| Formula | Symmetry | Functional | Magnetic-ion character at the poorer band edge in DMFT, set to 0 if gapless or if a wide band determines the gap [%] |
|---|---|---|---|
| MnRu3Si4 | P2_1 | PBEsol+DMFT at 600 K with a fixed double counting | 0.00 |